Calculated properties

r2SCAN with HSE06 band edges run on tetragonal AgCuAl2Se4 in I-42m, N on the Se site (N(Se)) (remark: further charges may be stable) finished: zero-phonon line for electron capture in charge state 0 = 1.25 eV, lattice relaxation energy for electron capture by the 0 charge state = 0.15 eV, average vibrational quantum for electron capture by a centre of charge 0 = 53 meV, lower-bound estimate of the Huang–Rhys parameter S for electron trapping in charge state 0 = 2.8, classical barrier for electron capture by multiphonon emission at a center of charge 0 = 2.00 eV, emission maximum assuming radiative electron capture by a center of charge 0 = 1.10 eV
r2SCAN+U run on trigonal LaCrTeO6 in P-31c, (0001) face, terminated by half a plane of La over 3 O finished: surface formation energy = 1.4 J m⁻²
DFT-r2SCAN run on monoclinic Nb2NiSe4 in C2/m finished: 3d-projected local density of states at the Fermi level per eV per nickel atom = 0.52, 4d-projected local density of states at the Fermi level per eV per niobium atom = 1.04, 4p-projected local density of states at the Fermi level per eV per selenium atom = 0.15
r2SCAN+U run on trigonal Ba3MnSb2O9 in P-3m1 finished: √⟨u²⟩ per Cartesian component for Ba at 298 K = 0.075 Å, √⟨u²⟩ per Cartesian component for Mn at 298 K = 0.069 Å, √⟨u²⟩ per Cartesian component for Sb at 298 K = 0.052 Å, √⟨u²⟩ per Cartesian component for O at 298 K = 0.090 Å
DFT-r2SCAN run on orthorhombic V3Ir3Pt2 in Immm, 193Ir Mössbauer resonance finished: average isomer shift relative to Ir metal = 1.00 mm/s
DFT-r2SCAN run on orthorhombic Zr2HgIn3 in Cmmm, (151) face finished: work function φ = 4.1 eV
DFT-HSE06 run on wurtzite gallium(III) nitride, Sc-Sc pair (Sc(Ga)–Sc(Ga)) finished: net spin moment at charge 0 = 0 Bohr magnetons
DFT-r2SCAN run on orthorhombic LiScTiO4 in Imma finished: enthalpy of formation = -3.3 eV atom⁻¹
r2SCAN with HSE06 band edges run on hexagonal CaCuP in P6_3/mmc, S on the P site (S(P)), at the allowed chemical potentials that minimize its formation energy finished: formation energy at the VBM for charge state +1 = 1.72 eV, formation energy at the VBM for charge state 0 = 2.10 eV
HSE06+BSE run on InSnO3 in P-31m, -2.4% biaxial strain in the (0001) plane finished: median optical transition energy = 5.646 eV
DFT-r2SCAN run on In2Ge2O7 in Fd-3m finished: elastic stiffness constant C11 = 419 GPa, elastic stiffness constant C12 = 134 GPa, elastic stiffness constant C44 = 75.6 GPa
r2SCAN+U run on ZnVO3 in Pnma finished: √⟨u²⟩ per Cartesian component for Zn at 298 K = 0.085 Å, √⟨u²⟩ per Cartesian component for V at 298 K = 0.063 Å, √⟨u²⟩ per Cartesian component for O at 298 K = 0.075 Å
r2SCAN+rVV10 run on orthorhombic cesium tetrabromomercurate(II) (Cs2HgBr4) in Pnma finished: enthalpy of formation = -1.4 eV atom⁻¹
DFT-HSE06 run on InGaZnO4 in P2/m, Sn on In's site next to a vacancy of O, an ordered alloy finished: pairing energy (Fermi level at the valence band maximum, isolated defects minus complex) = -0.83 eV, pairing energy (Fermi level in the middle of the gap, isolated defects minus complex) = -0.83 eV, pairing energy (Fermi level at the conduction band minimum, isolated defects minus complex) = -0.05 eV, pairing energy (neutral pair from neutral constituents, isolated defects minus complex) = -0.05 eV
DFT-r2SCAN run on hexagonal ErNiAl in P-62m finished: unscreened Drude plasma frequency ħω_p = 4.17 eV, smallest eigenvalue of the unscreened plasma frequency tensor = 3.40 eV, lowest volume plasmon energy E_p = 15.43 eV, percentage of solar radiation absorbed by an opaque slab = 41 %, luminous transmittance of a 10 nm thick film = 21 %, energy width ΔE of the hyperbolic window = 0.00 eV
DFT-PBEsol run on tetragonal Cu2TlBSe4 in I-4 finished: enthalpy of formation = -0.1 eV atom⁻¹